When a vacant Sb site in tetragonal ordered Ga$_{0.5}$Al$_{0.5}$Sb (I$\bar{4}$2d) is calculated with r2SCAN+rVV10 with HSE06 band edges, the ZPL energy for electron capture by the +1 charge state is 0.79 eV, the lattice relaxation energy for electron capture by the +1 charge state is 0.47 eV, the average phonon energy for electron capture in charge state +1 is 10 meV, the lower bound on the Huang–Rhys factor S for electron capture in charge state +1 is 46.5 and the classical activation energy for non-radiative electron capture by a centre of charge +1 is 0.06 eV.
We ran r2SCAN with HSE06 band edges on a vacant Ga site in monoclinic GaAl$_{2}$N$_{3}$ (Cm) (site at 0.33 0 0.66, multiplicity 2, Wyckoff letter a) and found that its ZPL energy for electron capture by the 0 charge state is 2.70 eV, its lattice relaxation energy for electron capture by the 0 charge state is 0.48 eV, its average phonon energy for electron capture in charge state 0 is 69 meV, its lower bound on the Huang–Rhys factor S for electron capture in charge state 0 is 6.9, its classical activation energy for non-radiative electron capture by a centre of charge 0 is 2.58 eV and its vertical emission energy for radiative electron capture by the 0 state is 2.22 eV.
We ran r2SCAN with HSE06 band edges on Li on Sr's site in SrSnO3 (Imma) (remark: The perfect crystal gains by a distortion that a defect or a carrier set off in another calculation, so it is probably unstable at 0 K, and these numbers are for the undistorted form) and found that its ZPL energy for electron capture by the 0 charge state is 2.50 eV, its lattice relaxation energy for electron capture by the 0 charge state is 0.97 eV, its average phonon energy for electron capture in charge state 0 is 51 meV, its lower bound on the Huang–Rhys factor S for electron capture in charge state 0 is 19.2, its classical activation energy for non-radiative electron capture by a centre of charge 0 is 0.60 eV and its vertical emission energy for radiative electron capture by the 0 state is 1.53 eV.
We ran r2SCAN with HSE06 band edges on F replacing O in monoclinic Sr$_{2}$SmSbO$_{6}$ (P2$_{1}$/c) (at (0.18, 0.03, 0.27) on a 4e lattice site) and found that its no-phonon line energy for hole trapping by the defect in charge state -1 is 3.87 eV, its reorganisation energy λ for hole capture by a centre of charge -1 is 1.40 eV, its mean energy of the phonons coupled to hole capture by a centre of charge -1 is 58 meV, its Huang–Rhys factor S (lower bound, hole capture, q = -1) is 24.3, its classical activation barrier to radiationless hole capture at a centre of charge -1 is 1.09 eV and its emission maximum assuming radiative hole capture by a center of charge -1 is 2.47 eV.
We ran r2SCAN with HSE06 band edges on a La antisite on the Pt site in tetragonal BaLa$_{2}$PtO$_{5}$ (P4/mbm) (remark: further charges may be stable) and found that its no-phonon line energy for hole trapping by the defect in charge state 0 is 2.78 eV, its reorganisation energy λ for hole capture by a centre of charge 0 is 1.06 eV, its mean energy of the phonons coupled to hole capture by a centre of charge 0 is 65 meV, its Huang–Rhys factor S (lower bound, hole capture, q = 0) is 16.4, its classical activation barrier to radiationless hole capture at a centre of charge 0 is 0.69 eV and its emission maximum assuming radiative hole capture by a center of charge 0 is 1.72 eV.
When a vacant Cd site in monoclinic Mg$_{2}$CdTe$_{3}$ (Cc) is calculated with r2SCAN+rVV10 with HSE06 band edges, the ZPL energy for electron capture by the -1 charge state is 1.35 eV, the lattice relaxation energy for electron capture by the -1 charge state is 0.39 eV, the average phonon energy for electron capture in charge state -1 is 20 meV, the lower bound on the Huang–Rhys factor S for electron capture in charge state -1 is 19.7, the classical activation energy for non-radiative electron capture by a centre of charge -1 is 0.58 eV and the vertical emission energy for radiative electron capture by the -1 state is 0.96 eV.
We ran r2SCAN with HSE06 band edges on a vacant Mo site in trigonal LiInMo$_{3}$O$_{8}$ (P3m1) and found that its no-phonon line energy for hole trapping by the defect in charge state -1 is 1.58 eV, its reorganisation energy λ for hole capture by a centre of charge -1 is 0.56 eV, its mean energy of the phonons coupled to hole capture by a centre of charge -1 is 52 meV, its Huang–Rhys factor S (lower bound, hole capture, q = -1) is 10.7, its classical activation barrier to radiationless hole capture at a centre of charge -1 is 0.47 eV and its emission maximum assuming radiative hole capture by a center of charge -1 is 1.02 eV.
We ran r2SCAN+rVV10 with HSE06 band edges on In replacing Sn in monoclinic Zr$_{3}$Sn$_{2}$Se$_{8}$ (C2/m) (remark: further charges may be stable) and found that its ZPL energy for electron capture by the 0 charge state is 0.50 eV, its lattice relaxation energy for electron capture by the 0 charge state is 0.23 eV, its average phonon energy for electron capture in charge state 0 is 18 meV, its lower bound on the Huang–Rhys factor S for electron capture in charge state 0 is 12.5, its classical activation energy for non-radiative electron capture by a centre of charge 0 is 0.08 eV and its vertical emission energy for radiative electron capture by the 0 state is 0.28 eV.
We ran r2SCAN with HSE06 band edges on Sb replacing Ge in trigonal SrCu$_{2}$GeS$_{4}$ (P3$_{2}$21) and found that its ZPL energy for electron capture by the +1 charge state is 1.22 eV, its lattice relaxation energy for electron capture by the +1 charge state is 0.35 eV, its average phonon energy for electron capture in charge state +1 is 38 meV, its lower bound on the Huang–Rhys factor S for electron capture in charge state +1 is 9.2, its classical activation energy for non-radiative electron capture by a centre of charge +1 is 0.55 eV and its vertical emission energy for radiative electron capture by the +1 state is 0.87 eV.
We ran r2SCAN with HSE06 band edges on a S antisite on the O site in cubic zirconium oxysulfide (remark: further charges may be stable) and found that its ZPL energy for electron capture by the +1 charge state is 2.69 eV, its lattice relaxation energy for electron capture by the +1 charge state is 0.39 eV, its average phonon energy for electron capture in charge state +1 is 37 meV and its vertical emission energy for radiative electron capture by the +1 state is 2.30 eV.
When Cl on O's site in Y2Si2O7 (P21/m) (site 4f at 0.33 0.08 0.59) is calculated with r2SCAN with HSE06 band edges (remark: further charges may be stable), the no-phonon line energy for hole trapping by the defect in charge state -1 is 5.14 eV, the reorganisation energy λ for hole capture by a centre of charge -1 is 2.00 eV, the mean energy of the phonons coupled to hole capture by a centre of charge -1 is 53 meV, the classical activation barrier to radiationless hole capture at a centre of charge -1 is 1.24 eV, the emission maximum assuming radiative hole capture by a center of charge -1 is 3.14 eV and the full width at half maximum of the emission band at room temperature for hole capture at charge -1 is 0.87 eV.
We ran r2SCAN with HSE06 band edges on N replacing O in rhombohedral Rb$_{2}$Cd(SeO$_{3}$)$_{2}$ (R$\bar{3}$m) and found that its ZPL energy for electron capture by the 0 charge state is 3.10 eV, its lattice relaxation energy for electron capture by the 0 charge state is 0.91 eV, its average phonon energy for electron capture in charge state 0 is 55 meV, its lower bound on the Huang–Rhys factor S for electron capture in charge state 0 is 16.5, its classical activation energy for non-radiative electron capture by a centre of charge 0 is 1.32 eV and its vertical emission energy for radiative electron capture by the 0 state is 2.19 eV.
We ran r2SCAN with HSE06 band edges on N on O's site in Bi6SeO12 (R-3) (site 18f at 0.04 0.16 0.89) and found that its no-phonon line energy for hole trapping by the defect in charge state -1 is 1.68 eV, its reorganisation energy λ for hole capture by a centre of charge -1 is 0.88 eV, its mean energy of the phonons coupled to hole capture by a centre of charge -1 is 61 meV, its Huang–Rhys factor S (lower bound, hole capture, q = -1) is 14.6 and its emission maximum assuming radiative hole capture by a center of charge -1 is 0.80 eV.
We ran r2SCAN+rVV10 with HSE06 band edges on F replacing S in orthorhombic Ba$_{2}$TiS$_{4}$ (Pnma) (on the 4c site with fractional coordinates (0.19, 0.25, 0.4)) (remark: further charges may be stable) and found that its no-phonon line energy for hole trapping by the defect in charge state 0 is 2.40 eV, its reorganisation energy λ for hole capture by a centre of charge 0 is 0.54 eV, its mean energy of the phonons coupled to hole capture by a centre of charge 0 is 38 meV, its Huang–Rhys factor S (lower bound, hole capture, q = 0) is 14.3, its classical activation barrier to radiationless hole capture at a centre of charge 0 is 1.57 eV and its emission maximum assuming radiative hole capture by a center of charge 0 is 1.85 eV.
When an Al antisite on the N site in beta-Ca$_{3}$Al$_{2}$N$_{4}$ (frac. coords [0.12, 0.32, 0.02], Wyckoff symbol 8f) is calculated with r2SCAN with HSE06 band edges, the ZPL energy for electron capture by the +1 charge state is 1.97 eV and the classical activation energy for non-radiative electron capture by a centre of charge +1 is 0.00 eV.
We ran r2SCAN with HSE06 band edges on Sn replacing In in tetragonal ordered CuIn$_{0.5}$Al$_{0.5}$S$_{2}$ (I$\bar{4}$) and found that its no-phonon line energy for hole trapping by the defect in charge state 0 is 1.33 eV, its reorganisation energy λ for hole capture by a centre of charge 0 is 0.41 eV, its mean energy of the phonons coupled to hole capture by a centre of charge 0 is 31 meV, its Huang–Rhys factor S (lower bound, hole capture, q = 0) is 13.5, its classical activation barrier to radiationless hole capture at a centre of charge 0 is 0.50 eV and its emission maximum assuming radiative hole capture by a center of charge 0 is 0.91 eV.